Simulation summary

Ge5Se3Te2 [R-3m] | DFT (PBEsol) | cell volume (hexagonal axes) 694.5 Å³ | number of formula units Z 3
PtFeZr2SbAs [Cc, no. 9] | DFT (PBEsol) | cell volume 450.6 Å³ | number of formula units Z 4
RhTi2N [R-3m, no. 166] | hybrid DFT (HSE06) | cell volume (hexagonal axes, Z = 3) 145.6 Å³
ZnO [F-43m, no. 216] | DFT (LDA) | cell volume (8 atoms) 90.88 Å³
Au2Be [I4/mmm, no. 139] | DFT (r2SCAN) | cell volume (6 atoms) 86.06 Å³
BaPuBr6 [R-3] | r²SCAN+U | cell volume (hexagonal axes, 24 atoms) 928.3 Å³ | volume per atom 38.68 Å³
Sn3Al2La2 [C2/m, no. 12] | DFT (r2SCAN) | cell volume (28 atoms) 785.4 Å³
Rh6SrAs4 [P-6m2, no. 187] | DFT (PBE) | cell volume 177.9 Å³ | number of formula units Z 1
Cu24MgAl7S32 [Cmm2] | DFT (r2SCAN) | cell volume 2299 Å³ | number of atoms in the cell 128 | volume per atom 17.96 Å³
Al7NAs6 [R3m, no. 160] | DFT (r2SCAN) | cell volume (hexagonal axes) 881.1 Å³ | number of atoms in the cell 42
Hf2BaRaO6 [Fm-3m, no. 225] | DFT (r2SCAN) | cell volume (Z = 4) 592.0 Å³
Ti3Co8Al [Pmmm] | DFT (r2SCAN) (remark: doubtful: it relaxed to a cell whose proportions differ from the given one's by over 8%) | cell volume (Z = 1) 142.1 Å³
Zn2ZrAg [Amm2, no. 38] | DFT (LDA) | cell volume (8 atoms) 128.3 Å³
AgIn3As2Se2 [P-4m2] | DFT (PBEsol) | cell volume 222.3 Å³ | number of formula units Z 1 | volume per atom 27.79 Å³
SbNi2GaO6 [R3, no. 146] | MACE-MPA-0 (machine-learned potential) | cell volume (hexagonal axes) 320.2 Å³ | number of formula units Z 3
ordered PbS0.2Te0.8 [R3m, no. 160] | DFT (r2SCAN) | cell volume (hexagonal axes, 30 atoms) 1301 Å³